crystal & functional & remark & result \\
\hline
MgCu2-type ScNi2(110)/cubic SrTiO3(110) interface & r2SCAN+rVV10 & this method failed a lab check: work of separation & W_sep 1.85 J/m² \\
t-ZrO2(100)/monoclinic InTaO4(110) interface & r2SCAN+rVV10 & - & W_sep 3.24 J/m²; shortest nearest-neighbour distance across the interface 1.99 Å; interface dipole -0.91 eV \\
orthorhombic PrScO3(001)/cubic BaSnO3(110) interface & r2SCAN+rVV10 & - & W_sep 3.19 J/m²; shortest nearest-neighbour distance across the interface 2.07 Å; interface dipole -0.531 eV \\
cubic InP(110)/cubic Cs2PbCl6(110) interface & r2SCAN+rVV10 & - & W_sep 0.78 J/m²; shortest nearest-neighbour distance across the interface 2.10 Å; interface dipole -0.53 eV \\
Pnnm CuSe2(101) on I-42d MgGeAs2(001) & r2SCAN+rVV10 & this method failed a lab check: work of separation & W_sep 1.31 J/m² \\
monoclinic LaNbO4(110)/wurtz-stannite Cu2MgSiSe4(010) interface & r2SCAN+rVV10 & - & W_sep 0.544 J/m²; shortest nearest-neighbour distance across the interface 1.98 Å; interface dipole -1.19 eV \\
P63/mcm Y5Si3(0001) on P63/mmc Ru(0001) & r2SCAN+rVV10 & - & W_sep 3.65 J/m²; shortest nearest-neighbour distance across the interface 2.33 Å; interfacial contact potential -1.73 eV \\
Mg(0001) on V-ended V2AlC(0001) (211 MAX structure) & r2SCAN+rVV10 & - & W_sep 2.72 J/m²; work of adhesion (capped at twice the metal surface energy) 1.33 J/m²; contact angle 0 degrees; film–substrate separation 2.46 Å \\